| Compound | Space group | Functional | Result |
|---|---|---|---|
| NbMo4Cr | P4/mmm | MACE-MPA-0 (machine-learned potential) | volume of the unit cell 93.01 Å³; number of atoms in the cell 6; volume per atom 15.50 Å³ |
| LiGaGeO$_{4}$ | I-4 | PBEsol | volume of the unit cell 174.4 Å³; number of formula units Z 2; volume per atom 12.46 Å³ |
| Na2Be4(B2O5)(BO3)2 | P1 | SCAN | volume of the unit cell (168 atoms) 1591 Å³ |
| MgAl$_{2}$GeO$_{6}$ | R-3 | MACE-MPA-0 (machine-learned potential) | volume of the unit cell (hexagonal axes, Z = 3) 309.9 Å³ |